Computed values

SrSc2O4 (space group Cmcm), at 300 K by r2SCAN -> phonon frequency below which 50% of the heat is carried for a grain size of 100 nm 123 cm^-1, phonon frequency below which 90% of the heat is carried for a grain size of 100 nm 298 cm^-1
MgMnO3 ilmenite, at T = 300 K by r²SCAN+U -> phonon frequency below which 50% of the heat is carried for a grain size of 100 nm 152 cm^-1, phonon frequency below which 90% of the heat is carried for a grain size of 100 nm 328 cm^-1
ScAlCO (space group R-3m), at 300 K by r2SCAN -> phonon frequency below which 50% of the heat is carried for a grain size of 100 nm 168 cm^-1, phonon frequency below which 90% of the heat is carried for a grain size of 100 nm 357 cm^-1
corundum-type Co4Nb2O9, at T = 300 K by r²SCAN+U -> phonon frequency below which 50% of the heat is carried for a grain size of 100 nm 72 cm^-1, phonon frequency below which 90% of the heat is carried for a grain size of 100 nm 194 cm^-1
BaPr2In2O7 (space group P42/mnm), at T = 300 K by r2SCAN -> phonon frequency below which 50% of the heat is carried for a grain size of 100 nm 57 cm^-1, phonon frequency below which 90% of the heat is carried for a grain size of 100 nm 227 cm^-1
Cs2Sn(IO3)6 (space group R-3), at T = 600 K by r2SCAN -> phonon frequency below which 50% of the heat is carried for a grain size of 100 nm 32 cm^-1, phonon frequency below which 90% of the heat is carried for a grain size of 100 nm 180 cm^-1
CdSbS2Br (space group C2/m), at 300 K by r²SCAN+rVV10 -> phonon frequency below which 50% of the heat is carried for a grain size of 100 nm 44 cm^-1, phonon frequency below which 90% of the heat is carried for a grain size of 100 nm 154 cm^-1
MgZrSe3 (space group P21/m), at 300 K by r²SCAN+rVV10 -> phonon frequency below which 50% of the heat is carried for a grain size of 100 nm 54 cm^-1, phonon frequency below which 90% of the heat is carried for a grain size of 100 nm 132 cm^-1
Cu2Cr3HfSe8 (space group R-3m), at T = 300 K by r2SCAN -> phonon frequency below which 50% of the heat is carried for a grain size of 100 nm 48 cm^-1, phonon frequency below which 90% of the heat is carried for a grain size of 100 nm 126 cm^-1
Hf2N2Se (space group P63/mmc), at T = 600 K by r2SCAN -> phonon frequency below which 50% of the heat is carried for a grain size of 100 nm 107 cm^-1, phonon frequency below which 90% of the heat is carried for a grain size of 100 nm 192 cm^-1
ZnBe3Te4 (space group P-43m), at T = 600 K by r2SCAN -> phonon frequency below which 50% of the heat is carried for a grain size of 100 nm 76 cm^-1, phonon frequency below which 90% of the heat is carried for a grain size of 100 nm 128 cm^-1
SrAl2Se4 (space group Cccm), at T = 600 K by r²SCAN+rVV10 -> phonon frequency below which 50% of the heat is carried for a grain size of 100 nm 53 cm^-1, phonon frequency below which 90% of the heat is carried for a grain size of 100 nm 191 cm^-1
Ti3Si (space group P42/n), at T = 600 K by r2SCAN -> phonon frequency below which 50% of the heat is carried for a grain size of 100 nm 80 cm^-1, phonon frequency below which 90% of the heat is carried for a grain size of 100 nm 175 cm^-1
X2-LSO (space group C2/c), at T = 300 K by r2SCAN -> phonon frequency below which 50% of the heat is carried for a grain size of 100 nm 57 cm^-1, phonon frequency below which 90% of the heat is carried for a grain size of 100 nm 198 cm^-1
ScMo2O7F (space group P2/c), at T = 300 K by r2SCAN -> phonon frequency below which 50% of the heat is carried for a grain size of 100 nm 103 cm^-1, phonon frequency below which 90% of the heat is carried for a grain size of 100 nm 410 cm^-1
PbZnF6 (space group R-3), at T = 300 K by r2SCAN -> phonon frequency below which 50% of the heat is carried for a grain size of 100 nm 52 cm^-1, phonon frequency below which 90% of the heat is carried for a grain size of 100 nm 139 cm^-1
CuCoGeS4 (space group Imma), at T = 600 K by r2SCAN -> phonon frequency below which 50% of the heat is carried for a grain size of 100 nm 72 cm^-1, phonon frequency below which 90% of the heat is carried for a grain size of 100 nm 184 cm^-1
YAgO2 (space group P63/mmc), at 300 K by r2SCAN -> phonon frequency below which 50% of the heat is carried for a grain size of 100 nm 96 cm^-1, phonon frequency below which 90% of the heat is carried for a grain size of 100 nm 226 cm^-1
Cu6SnWSe8 (space group F-43m), at T = 300 K by r2SCAN -> phonon frequency below which 50% of the heat is carried for a grain size of 100 nm 34 cm^-1, phonon frequency below which 90% of the heat is carried for a grain size of 100 nm 73 cm^-1
Ba3Nb2VO9 (space group P-3m1), at T = 600 K by r²SCAN+U -> phonon frequency below which 50% of the heat is carried for a grain size of 100 nm 85 cm^-1, phonon frequency below which 90% of the heat is carried for a grain size of 100 nm 324 cm^-1
La3CrWO6S3 (space group P63/m), at T = 300 K by r2SCAN -> phonon frequency below which 50% of the heat is carried for a grain size of 100 nm 72 cm^-1, phonon frequency below which 90% of the heat is carried for a grain size of 100 nm 300 cm^-1
ilmenite-type manganese titanate, at T = 300 K by r²SCAN+U -> phonon frequency below which 50% of the heat is carried for a grain size of 100 nm 101 cm^-1, phonon frequency below which 90% of the heat is carried for a grain size of 100 nm 267 cm^-1
α-PbO2-type germanium dioxide, at T = 300 K by r2SCAN -> phonon frequency below which 50% of the heat is carried for a grain size of 100 nm 153 cm^-1, phonon frequency below which 90% of the heat is carried for a grain size of 100 nm 386 cm^-1
YFeTeO6 (space group P-31c), at 600 K by r²SCAN+U -> phonon frequency below which 50% of the heat is carried for a grain size of 100 nm 84 cm^-1, phonon frequency below which 90% of the heat is carried for a grain size of 100 nm 229 cm^-1
CaB5O7F3 (space group Cmc21), at T = 300 K by r2SCAN -> phonon frequency below which 50% of the heat is carried for a grain size of 100 nm 87 cm^-1, phonon frequency below which 90% of the heat is carried for a grain size of 100 nm 580 cm^-1
Cu3ScO6 (space group Cmmm), at T = 300 K by r2SCAN -> phonon frequency below which 50% of the heat is carried for a grain size of 100 nm 101 cm^-1, phonon frequency below which 90% of the heat is carried for a grain size of 100 nm 329 cm^-1
Ca2Mg2GeSi (space group P4mm), at T = 300 K by r2SCAN -> phonon frequency below which 50% of the heat is carried for a grain size of 100 nm 87 cm^-1, phonon frequency below which 90% of the heat is carried for a grain size of 100 nm 197 cm^-1
RbLaW2O8 (space group C2/m), at 300 K by r2SCAN -> phonon frequency below which 50% of the heat is carried for a grain size of 100 nm 51 cm^-1, phonon frequency below which 90% of the heat is carried for a grain size of 100 nm 249 cm^-1
ZnAl4As4Se (space group R3m), at T = 300 K by r2SCAN -> phonon frequency below which 50% of the heat is carried for a grain size of 100 nm 97 cm^-1, phonon frequency below which 90% of the heat is carried for a grain size of 100 nm 153 cm^-1
Ca4Al2Si2O11 (space group C2), at 300 K by r2SCAN -> phonon frequency below which 50% of the heat is carried for a grain size of 100 nm 108 cm^-1, phonon frequency below which 90% of the heat is carried for a grain size of 100 nm 404 cm^-1
full-Heusler Fe2TaAl, at T = 600 K by r2SCAN -> phonon frequency below which 50% of the heat is carried for a grain size of 100 nm 116 cm^-1, phonon frequency below which 90% of the heat is carried for a grain size of 100 nm 275 cm^-1
PrBS3 (space group Pna21), at 600 K by r2SCAN -> phonon frequency below which 50% of the heat is carried for a grain size of 100 nm 44 cm^-1, phonon frequency below which 90% of the heat is carried for a grain size of 100 nm 118 cm^-1